gallium antimonide (GaSb), gallium antisite on the antimony site complexed with a hydrogen interstitial by HSE06 -> binding energy (isolated defects minus complex) for EF = Ev + Eg/2 1.41 eV
SrBi2Te4 (R-3m) by r2SCAN+rVV10 -> effective mass of holes in the a–b plane 0.47 m_e, effective mass of holes in the c direction 4.8 m_e
hexagonal ZIS (P-3m1) by HSE06 + spin-orbit coupling -> intrinsic Saa(600 K) -671 uV/K, intrinsic Saa(900 K) -438 uV/K
CuNbO3 (C2/m), nickel at the niobium position, 4h site at (0, 0.2, 0.5) by r2SCAN with HSE06 band edges -> N_unpaired (q = -2) 1, N_unpaired (q = -3) 2
trigonal CaMg2Bi2 (0001) on top of rhombohedral Sb2Te3 (0001) by r2SCAN+rVV10 -> work of separation (WoS) 0.43 J m-2, minimum distance across the interface d_min 2.98 Å
Mg2Cr3O8 (P-1) by r2SCAN+U -> net magnetization 0.5 μ_B/atom
NaOH·H2O (Pbca), holes by HSE06 + spin-orbit coupling (remark: The holes are so heavy that they may hop rather than move in bands, which the calculation assumes) -> maximum power factor divided by relaxation time at 300 K 12 ×10¹⁰ W/(m K² s), maximum power factor divided by relaxation time at 600 K 15 ×10¹⁰ W/(m K² s), maximum power factor divided by relaxation time at 900 K 15 ×10¹⁰ W/(m K² s)
InAl3Sb2P2 (P3m1), +1.5% uniaxial strain along [1-100] by PET-MAD-S 1.6 (machine-learned potential) (remark: without LO-TO splitting) -> highest-frequency Γ mode without LO–TO splitting 425 cm^-1
BaIrRhSi2 (I-4m2), neutral iridium antisite on the silicon site, 25-site supercell by r2SCAN -> electronic density of states near the Fermi level (within about 0.4 eV) 0.405 states/eV per atom
amorphous B78H12Si10 at 2.146 g/cm³ by r2SCAN+rVV10 (remark: a learned potential made the glass; this method failed its lab check; its conductivities tend to be low) -> AF thermal conductivity at 100 K 0.376 W/(m K), AF thermal conductivity at 150 K 0.591 W/(m K), AF thermal conductivity at 200 K 0.757 W/(m K), AF thermal conductivity at 250 K 0.881 W/(m K), AF thermal conductivity at 400 K 1.09 W/(m K), AF thermal conductivity at 500 K 1.17 W/(m K)
Y2ZnBi4 (P-4m2) by r2SCAN+rVV10 -> wavelength at the reflectance minimum 580 nm, reflectance at the dip minimum 48 %
Na2SiO2(OH)2·5H2O (P21) by r2SCAN+rVV10 -> effective mass of electrons along the crystallographic b axis 0.49 m_e, effective mass of conduction electrons along a direction inclined 10° to the reciprocal lattice vector a* 0.50 m_e, effective electron mass at 10° to the c direction 0.53 m_e
rhombohedral GeSb2Te4 (0001) on top of pyrochlore-type La2Zr2O7 (110) by r2SCAN+rVV10 -> work of separation (WoS) 0.26 J m-2, minimum distance across the interface d_min 3.22 Å, interface dipole barrier 0.01 eV
barium hexafluoroplumbate (BaPbF6) (R-3) by r2SCAN -> frequency of the highest polar LO mode 525 cm^-1
ordered Cd0.25Zn0.75Te (P-43m), boron interstitial by r2SCAN+rVV10 -> V(host + one B atom) − V(host) 9.9 Å3, difference in total cell magnetic moment (with minus without one interstitial B atom) 1 μ_B
Tl2MnBr4Cl (P4/mmm) by r2SCAN+U+rVV10 -> net magnetization 0.5 μ_B/atom
SiN2 (Pa-3), C on N's site by HSE06 (remark: further charges may be stable) -> ε(0/+1) − Ev 0.59 eV, Ec − ε(0/+1) 6.14 eV, ε(-1/0) − Ev 1.09 eV, Ec − ε(-1/0) 5.64 eV
P63/mcm Nb5N6(0001) on P212121 GeF2(101) by r2SCAN+rVV10 -> minimum distance across the interface d_min 1.97 Å, interface dipole barrier -0.40 eV
YCrW2O8 (P2/c) by r2SCAN+U -> mean Cr spin moment together with the spin it induces in its surroundings 3 μ_B, mean W spin moment together with the spin it induces in its surroundings 1 μ_B
ordered LiMg0.5Zn0.5N (R3m), neutral zinc vacancy, 24-atom supercell, elemental reference states by HSE06 (remark: doubtful: it includes the strain energy of another functional's geometry) -> formation energy 4.0 eV
K2Ag2SiS4 (Fddd) by r2SCAN -> energy above the ground-state hull 0.0 meV/atom, cohesive energy Ec 3.58 eV per atom, D_calc 3.39 g/cm^3
Dy3CuSnS7 (P63) by r2SCAN shifted to the HSE06 gap (remark: 4f levels left out) -> computed absorption edge offset above Eg 0.23 eV, E_onset (direct absorption, α = 10/μm) 3.20 eV, direct optical absorption coefficient α at λ = 589 nm 0.00 per μm, ideal solar cell efficiency η (thickness L = 0.5 μm, direct absorption) 7.4 %
Cd4LaY (F-43m) by PET-MAD-S 1.6 (machine-learned potential) -> bulk modulus K 58 GPa
ThH2I2 (R-3m) by r2SCAN+rVV10 -> effective mass of electrons 2.70 m_e
CaAuCuSi2 (I-4m2), with the lattice vectors of CaNiCuSi2 by PBEsol -> ρ × λ parallel to the c axis 11.18 10⁻¹⁶ Ω m²
cobalt(II) hydroxide (Co(OH)2) (C2/m) by r2SCAN+U+rVV10 -> energy above the ground-state hull 12 meV/atom, D_calc 3.79 g/cm^3; vs observed: Co(OH)2 (β, C6 type, P-3m1): density 3.81 g/cm³
MgAl2Te4 (I-4) by a thermal average over PBEsol's bands (fitted to HSE06's, with spin-orbit coupling) -> hole transport effective mass m*σ from HSE06 bands 0.831 m_e
ordered Mg0.125Cd0.875Te (F-43m), (1 0 0) surface plane, terminated by a half layer of Cd over 4 Te, from the bulk band edges by r2SCAN+rVV10 -> conduction band minimum below the vacuum level 4.0 eV
krypton (Kr) (P63/mmc), [1-100] axis strained uniaxially by -1% by TASK -> computed Eg (direct) 11.43 eV; vs observed: unstrained Kr (solid, Fm-3m): band gap 11.6 eV (single crystal)
Ag2CdSiSeS3 (Cm) by r2SCAN (remark: signs depend on the cell's orientation) -> piezoelectric coefficient d11 -0.2 pC/N, piezoelectric coefficient d12 0.9 pC/N, piezoelectric coefficient d13 -0.1 pC/N, piezoelectric coefficient d15 17.7 pC/N, piezoelectric coefficient d24 -14.3 pC/N, piezoelectric coefficient d26 -0.2 pC/N
ZrCu5 (F-43m), wavelength: 633, thickness: 10 by PBEsol -> yellowness (b*) 3, CIE 1976 a,b chroma 5, total solar absorptance of a smooth, flat surface 38 %, visible light transmission (VLT) at 10 nm film thickness 22 %, energy width of the hyperbolic regime 0.00 eV, reflectance contrast between polarisations at 633 nm 0 points
RbPdH2F8 (P-1) by r2SCAN -> Pd magnetic moment 0.37 μ_B